| Compound | Symmetry | Functional | Result |
|---|---|---|---|
| potassium sodium manganese selenide KNaMnSe₃ | #2 | r2SCAN+rVV10 | zz component of the K electric-field-gradient tensor in its principal axis system -0.78 ×10²¹ V/m²; EFG asymmetry parameter η at the K site 0.11; magnitude of the K quadrupole coupling constant 1.14 MHz; highest K NQR frequency 0.572 MHz; zz component of the Na electric-field-gradient tensor in its principal axis system -0.63 ×10²¹ V/m²; EFG asymmetry parameter η at the Na site 0.82 |
| RbTi2Br6 | C2/m | r2SCAN+U+rVV10 | zz component of the Rb electric-field-gradient tensor in its principal axis system -3.90 ×10²¹ V/m²; EFG asymmetry parameter η at the Rb site 0.19; magnitude of the Rb quadrupole coupling constant 12.6 MHz; highest Rb NQR frequency 6.33 MHz; zz component of the Ti electric-field-gradient tensor in its principal axis system 5.03 ×10²¹ V/m²; EFG asymmetry parameter η at the Ti site 0.64 |